DFT results

* Ru₆V₅Sc (space group Cmmm), 99Ru Mössbauer spectroscopy: r²SCAN site-averaged isomer shift δ_IS (rel. to Ru metal) 0.04 mm/s
* Al₉Ru₅Y₂ (space group I4/mmm), 99Ru Mössbauer spectroscopy: r²SCAN site-averaged isomer shift δ_IS (rel. to Ru metal) -0.41 mm/s
* Sc6Ru5Sb (space group Immm), 99Ru Mössbauer spectrum: r²SCAN site-averaged isomer shift δ_IS (rel. to Ru metal) -0.15 mm/s
* In₅Ru₆Ta (space group Cmmm), 99Ru Mössbauer spectroscopy: r²SCAN site-averaged isomer shift δ_IS (rel. to Ru metal) -0.65 mm/s
* SnRu₆Sc₅ (space group Cmmm), 99Ru Mössbauer spectroscopy: r²SCAN site-averaged isomer shift δ_IS (rel. to Ru metal) -0.28 mm/s
* Al₆CuRu₅ (space group Immm), 99Ru Mössbauer spectroscopy: r²SCAN site-averaged isomer shift δ_IS (rel. to Ru metal) -0.43 mm/s